formula & space group & case & functional & remark & result \\
\hline
BaRhSnGe$_{2}$ & I4mm & - & DFT-r2SCAN & metallic, and in good metals electrons carry most of the heat & electronic thermal conductivity κ$_{e}$ at 300 K estimated using the Wiedemann-Franz law 30 W/m-K; bulk/shear modulus ratio 2.05; longitudinal wave velocity 4.26 km/s; transverse acoustic velocity 2.31 km/s; Debye-averaged speed of sound 2.58 km/s; Debye temperature 270 K; κ$_{L}$,min 0.61 W/m-K \\
TlGaTe$_{2}$ & C2/c & - & r²SCAN+rVV10 & - & bulk modulus K 24 GPa \\
ZnBeSi$_{2}$N$_{4}$ & I$\bar{4}$ & $\mathrm{v_{N}}$ defect, growth conditions most conducive to defect formation & r²SCAN with HSE06 band edges & further charges may be stable & E$_{form}$ (E$_{F}$ at midgap) 2.50 eV \\
FeH$_{2}$P$_{3}$O$_{10}$ & P2$_{1}$/c & - & r²SCAN+U & - & hole effective mass along the b axis 7.6 m₀; effective mass of holes at 13° to the a-axis 22 m₀; m$_{h}$ at 13° to the (001) plane normal 43 m₀ \\
CuMgP2O7 & P-1 & at 600 K & DFT-r2SCAN & - & phonon frequency below which 50% of the heat is carried 73 cm-1; phonon frequency below which 90% of the heat is carried 309 cm-1 \\
Ga2SeS2 & Imm2 & at 300 K & DFT-r2SCAN & - & median phonon group velocity (heat-carrying modes, minimum-κ direction) 1.7 km/s; median lifetime of heat-carrying phonons along the direction of lowest thermal conductivity 46 ps \\
Na[B(OH)$_{3}$][B$_{3}$O$_{3}$F$_{2}$(OH)$_{2}$] & P$\bar{1}$ & - & DFT-r2SCAN & - & principal EFG component V$_{zz}$ at the Na site -0.54 ×10²¹ V/m²; η$_{Q}$(Na) 0.87; magnitude of C$_{Q}$(Na) 1.37 MHz; highest zero-field quadrupole resonance frequency of the Na nuclei 0.766 MHz \\
BaSrCaWO$_{6}$ & Cm & - & DFT-r2SCAN & has imaginary modes & optical permittivity ε$_{opt}$ 4.08; refractive index n 2.02; optical birefringence 0.005; R (below E$_{g}$) 0.114; clamped-ion polarisability 17.4 Å³ per formula unit; ω$_{LO}$,max 825 cm-1 \\